{"formula": "Cu5FeSc6O13", "sg": "P-6m2, No. 187", "xc": "HSE06", "formation energy from the elements [eV atom⁻¹]": -2.6}
{"formula": "a-Hf2Si2N2O5", "case": "Ag interstitial defect", "xc": "HSE06", "remark": "this method missed its lab check in oxides; a learned potential made the glass", "site-to-site standard deviation of the vertical transition level (0 → +1) relative to the valence band maximum [eV]": 0.39, "site-to-site standard deviation of the vertical transition level (0 → -1) relative to the valence band maximum [eV]": 0.09, "site-to-site standard deviation of the vertical transition level (-1 → 0) relative to the valence band maximum [eV]": 0.51}
{"formula": "Mg3BiClI2", "sg": "Pm", "xc": "LMBJ", "remark": "doubtful", "orientationally averaged effective hole mass (harmonic average) [m_e]": 0.452}
{"formula": "C15H15Cl5Cu5N3S3", "sg": "Cm", "xc": "r2SCAN+rVV10", "mean Bader basin volume V_Bader of N [Å³]": 13.6, "mean Bader basin volume V_Bader of H [Å³]": 4.9, "mean Bader basin volume V_Bader of Cu [Å³]": 14.5, "mean Bader basin volume V_Bader of C [Å³]": 10.0, "mean Bader basin volume V_Bader of S [Å³]": 20.0, "mean Bader basin volume V_Bader of Cl [Å³]": 30.9}
{"formula": "CaCrFeC2", "sg": "I-4m2, No. 119", "xc": "r²SCAN", "Im ε_inter at ħω = 3 eV": 6.8, "Im ε_inter at ħω = 5 eV": 8.6}
{"formula": "Ag2ZnSn", "sg": "P4/mmm, No. 123", "xc": "HSE06", "computed energy gap [eV]": 0.0}
{"formula": "Ca3Y5S8", "sg": "R-3m, No. 166", "xc": "r²SCAN", "Ca 3d contribution to N(EF) in states per eV per Ca atom": 0.24, "Y 4d contribution to N(EF) in states per eV per Y atom": 0.76, "S 3p contribution to N(EF) in states per eV per S atom": 0.061}
{"formula": "Ti4Rh15Sn", "sg": "P4/mmm, No. 123", "xc": "r²SCAN", "ρ × λ (worst axis) [×10⁻¹⁶ Ω m²]": 16.3}
{"formula": "Ag3(PO4)2", "sg": "P21/c", "xc": "r²SCAN", "C11 [GPa]": 108, "C12 [GPa]": 65.7, "C13 [GPa]": 62.0, "C22 [GPa]": 111, "C23 [GPa]": 50.6, "C33 [GPa]": 115}
{"formula": "TiAl3-type TaPd3", "case": "(112)-oriented surface", "xc": "LDA", "workfunction [eV]": 5.2}
{"formula": "Rb3Mn2Br7", "sg": "I4/mmm, No. 139", "xc": "r2SCAN+U+rVV10", "splitting between the top valence band and the next same-spin band [eV]": 0.00}
{"formula": "CsScS2", "sg": "R-3m, No. 166", "xc": "PBEsol", "lowest optical phonon frequency at Γ (imaginary shown as negative) [cm^-1]": 72.50, "orientationally averaged electronic relative permittivity εr,∞": 6.163, "lattice thermal conductivity at 300 K, averaged over x, y and z [W m-1 K-1]": 3.887, "κL perpendicular to c at 300 K [W m-1 K-1]": 4.275, "c-axis component of the lattice thermal conductivity tensor at 300 K [W m-1 K-1]": 3.112, "isotopically pure lattice thermal conductivity κ_pure at 300 K, averaged over x, y and z [W m-1 K-1]": 3.895}
{"formula": "YPt6In", "sg": "P4/mmm, No. 123", "xc": "r²SCAN", "wavelength at the reflectance minimum [nm]": 740, "reflectance at the dip minimum [%]": 53}
{"formula": "Ba5Mo2N7", "sg": "P-1, No. 2", "case": "(001)-oriented surface, top layer MoN, then BaN", "xc": "r²SCAN", "outward shift δz of outer N atoms with respect to mid-slab [Å]": -0.18, "outward shift δz of outer Mo atoms with respect to mid-slab [Å]": -0.20}
{"formula": "Nb4MoBeSi2", "sg": "I4/mcm, No. 140", "xc": "r²SCAN", "computed energy gap [eV]": 0.0}
{"formula": "Ag2RhIn", "sg": "P4/mmm", "xc": "r²SCAN", "abs(CQ) for In [MHz]": 187, "highest pure quadrupole resonance frequency of indium [MHz]": 31.2}
{"formula": "Mg3ZnO4", "sg": "Cm, No. 8", "xc": "r²SCAN", "crystallographic density Dx [g/cc]": 3.56, "energy relative to competing phases [meV per atom]": 82, "cohesive energy per atom [eV atom⁻¹]": 4.80}
{"formula": "K2Te3", "sg": "Pnma, No. 62", "case": "substitutional O on the Te site, Wyckoff 4c, x = 0.24, y = 0.25, z = 0.79", "xc": "r2SCAN+rVV10 with HSE06 band edges", "remark": "further charges may be stable", "zero-phonon line for electron capture in charge state +1 [eV]": 0.99, "reorganisation energy λ for electron capture by a centre of charge +1 [eV]": 0.30, "mean phonon energy ħω for electron capture at q = +1 [meV]": 32, "lower bound on the Huang–Rhys factor S for electron capture in charge state +1": 9.4, "classical electron capture barrier for charge state +1 [eV]": 0.39, "Eem (radiative e⁻ capture, initial charge +1) [eV]": 0.69}
{"formula": "Ba2CaC6O6N6", "sg": "R-3, No. 148", "xc": "r²SCAN", "F_vib(50 K) [meV per atom]": 120, "F_vib(100 K) [meV per atom]": 118, "F_vib(200 K) [meV per atom]": 110, "F_vib(298 K) [meV per atom]": 96, "F_vib(600 K) [meV per atom]": 28, "F_vib(1000 K) [meV per atom]": -109}
{"formula": "NaGaSe2S", "sg": "Cm, No. 8", "xc": "PBEsol", "remark": "doubtful: it relaxed to a cell whose proportions differ from the given one's by over 8%", "lowest optical phonon frequency at Γ (imaginary shown as negative) [cm^-1]": -163.8}
{"formula": "Li7FeO5F", "sg": "P1, No. 1", "xc": "r2SCAN+U", "effective valence band density of states (300 K) [cm^-3]": 3e+20, "splitting between the top valence band and the next same-spin band [eV]": 0.03, "separation of the valence-band edges of the two spin channels [eV]": 0.02}
{"formula": "Cs2YCd3F12", "sg": "R-3m", "xc": "r²SCAN", "real part of the dielectric constant at a wavelength of 633 nm": 1.3, "ε″(633 nm)": 0.61}
{"formula": "Zr2NiAs", "sg": "Amm2, No. 38", "xc": "r²SCAN", "colour parameter L*": 77, "a*": -1, "CIELAB b*": 8, "CIELAB chroma": 8}
{"formula": "Sr2ZnP2", "sg": "Cmc21", "case": "P on Zn's site", "xc": "r2SCAN+rVV10 with HSE06 band edges", "remark": "further charges may be stable", "number of unpaired electrons in the +2 charge state": 1, "number of unpaired electrons in the +1 charge state": 0.00, "number of unpaired electrons in the 0 charge state": 1, "number of unpaired electrons in the -1 charge state": 0.00, "number of unpaired electrons in the -3 charge state": 0.00}